Computed values

DFT (PBEsol) gives beta-iron monoboride (space group Pnma) a unit-cell volume (Z = 4) of 61.68 Å³ and a volume per atom of 7.710 Å³.